Calculated properties

compound & symmetry & theory & formation energy from the elements [eV per atom] \\
\hline
GeLaPTe$_{2}$Y$_{3}$ & Pm, no. 6 & GGA-PBEsol & -1.45 \\
C$_{2}$H$_{10}$N$_{2}$O$_{8}$P$_{2}$Zn$_{2}$ & C2/c, no. 15 & r²SCAN+rVV10 & -1.21 \\
BaSb & P$\bar{6}$m2, no. 187 & r²SCAN+rVV10 & -1.20 \\
Al$_{8}$Ba$_{3}$Y & R3m, no. 160 & r²SCAN & -0.27 \\